DFT results

Sc-Hf-Co compound ScHf2Co3 (P4/mmm, #123) by DFT (r2SCAN) => d ln M/d ln V 1.54, hydrostatic bulk modulus 136 GPa